DFT results

| formula | space group | theory | computed least direct gap [eV] |
|---|---|---|---|
| Zn2Na2O3 | #96 | HSE | 2.94 |